DFT results

Q: What does r²SCAN give for Al4 Pd1 Si3 Sr2 in No. 115?
A: The maximum ρλ over the transport axes is 190 ×10⁻¹⁶ Ω m².

Q: What does r²SCAN give for Hf1 Nb1 O6 Sr2 in No. 12?
A: The maximum ρλ over the transport axes is 58.6 ×10⁻¹⁶ Ω m².

Q: What does r²SCAN give for Ag2 As1 O4 in No. 70?
A: The maximum ρλ over the transport axes is 201 ×10⁻¹⁶ Ω m² and the current spin polarization is -100 %.

Q: What does r²SCAN give for AuSn in Pnma?
A: The maximum ρλ over the transport axes is 9.82 ×10⁻¹⁶ Ω m².

Task: estimate the r²SCAN result for Hf4Co3Ni in R-3m.
Answer: maximum ρλ over the transport axes 15.0 ×10⁻¹⁶ Ω m² and current spin polarization 43 %

Q: What does r²SCAN give for Au4 Mg6 Sr1 in No. 187?
A: The maximum ρλ over the transport axes is 21.9 ×10⁻¹⁶ Ω m².

Q: What does r2SCAN+rVV10 give for As4 Sc1 Sr2 Zr1 in No. 10?
A: The maximum ρλ over the transport axes is 52.6 ×10⁻¹⁶ Ω m².

Q: What does r²SCAN give for Al5 La2 Rh3 in No. 72?
A: The maximum ρλ over the transport axes is 36.3 ×10⁻¹⁶ Ω m².